According to r²SCAN, BaCoNiP2 (I-4m2, tetragonal) has an average volume per atom of 18.1 Å3/atom.